[DFT (PBE)] CeCs2I6 (Fm-3m, no. 225): unit cell volume = 1828 Å³, number of formula units Z = 4
[DFT (r2SCAN)] CdHf (P4/nmm, no. 129): volume of the conventional unit cell = 85.16 Å³, number of formula units Z = 2
[SevenNet-l3i5 (machine-learned potential)] ThCdSe3 (Cmcm): unit-cell volume = 527.1 Å³, number of atoms in the cell = 20, volume per atom = 26.36 Å³
[BLYP] OPbSnSr2 (P4/mmm, no. 123): volume of the unit cell = 143.3 Å³, number of atoms in the cell = 5, volume per atom = 28.67 Å³
[DFT (r2SCAN)] Cl6Cs2NaTb (Fm-3m, no. 225): unit cell volume = 1250 Å³, number of atoms in the cell = 40, volume per atom = 31.24 Å³
[r²SCAN+rVV10] rhombohedral Bi2Te3 (R-3m): volume of the unit cell (hexagonal axes) = 525.9 Å³, number of atoms in the cell = 15
[DFT (r2SCAN)] Ba2CeO6Ta (C2/m, no. 12): volume of the conventional unit cell = 319.2 Å³, number of formula units Z = 2
[r²SCAN+rVV10] Tl2BiSbTe4 (P2/m): conventional cell volume = 272.1 Å³, number of formula units Z = 1